With DFT-r2SCAN, we obtain for orthorhombic ordered LaGa0.5Al0.5 (Amm2) an imaginary part of the interband dielectric function at 3 eV of 7.3 and an imaginary part of the interband dielectric function at 5 eV of 9.7.

With DFT-r2SCAN, we obtain for tetragonal Th3Al2 (P4/mbm) an imaginary part of the interband dielectric function at 3 eV of 9.9 and an imaginary part of the interband dielectric function at 5 eV of 6.2.

Calculations on tetragonal TiCu5Zn2 (I4/mmm) with DFT-r2SCAN yield an imaginary part of the interband dielectric function at 0.5 eV of 62, an imaginary part of the interband dielectric function at 0.75 eV of 42, an imaginary part of the interband dielectric function at 1 eV of 35, an imaginary part of the interband dielectric function at 1.25 eV of 34, an imaginary part of the interband dielectric function at 1.5 eV of 23 and an imaginary part of the interband dielectric function at 2 eV of 23.

Calculations on monoclinic YMgAg6 (C2/m) with DFT-r2SCAN yield an imaginary part of the interband dielectric function at 0.5 eV of 72, an imaginary part of the interband dielectric function at 0.75 eV of 41, an imaginary part of the interband dielectric function at 1 eV of 42, an imaginary part of the interband dielectric function at 1.25 eV of 37, an imaginary part of the interband dielectric function at 1.5 eV of 21 and an imaginary part of the interband dielectric function at 2 eV of 14.

Calculations on NiSb2 (Pnnm) with DFT-r2SCAN yield an imaginary part of the interband dielectric function at 3 eV of 19 and an imaginary part of the interband dielectric function at 5 eV of 6.5.

With DFT-r2SCAN, we obtain for cubic NbGe (P213) an imaginary part of the interband dielectric function at 3 eV of 14 and an imaginary part of the interband dielectric function at 5 eV of 12.

With r²SCAN+rVV10, we obtain for rhombohedral Sc3Te4 (R3m) an imaginary part of the interband dielectric function at 0.5 eV of 2.4, an imaginary part of the interband dielectric function at 0.75 eV of 9.3, an imaginary part of the interband dielectric function at 1 eV of 8.1, an imaginary part of the interband dielectric function at 1.25 eV of 3.9, an imaginary part of the interband dielectric function at 1.5 eV of 6.2 and an imaginary part of the interband dielectric function at 2 eV of 7.2.

With DFT-r2SCAN, we obtain for tetragonal Y4CoRh3 (P4/mmm) an imaginary part of the interband dielectric function at 0.5 eV of 68, an imaginary part of the interband dielectric function at 0.75 eV of 41, an imaginary part of the interband dielectric function at 1 eV of 33, an imaginary part of the interband dielectric function at 1.25 eV of 25, an imaginary part of the interband dielectric function at 1.5 eV of 20 and an imaginary part of the interband dielectric function at 2 eV of 11.

Calculations on orthorhombic Y2Zn5Al3 (Ibam) with DFT-r2SCAN yield an imaginary part of the interband dielectric function at 3 eV of 19 and an imaginary part of the interband dielectric function at 5 eV of 6.8.

With DFT-r2SCAN, we obtain for orthorhombic YMg7Zn5 (Imm2) an imaginary part of the interband dielectric function at 3 eV of 9.8 and an imaginary part of the interband dielectric function at 5 eV of 2.4.

With DFT-r2SCAN, we obtain for orthorhombic Pd5Cd (Cmmm) an imaginary part of the interband dielectric function at 0.5 eV of 84, an imaginary part of the interband dielectric function at 0.75 eV of 61, an imaginary part of the interband dielectric function at 1 eV of 48, an imaginary part of the interband dielectric function at 1.25 eV of 35, an imaginary part of the interband dielectric function at 1.5 eV of 26 and an imaginary part of the interband dielectric function at 2 eV of 17.

Calculations on monoclinic La4RhPTe2 (P2/m) with r²SCAN+rVV10 yield an imaginary part of the interband dielectric function at 3 eV of 9.3 and an imaginary part of the interband dielectric function at 5 eV of 9.9.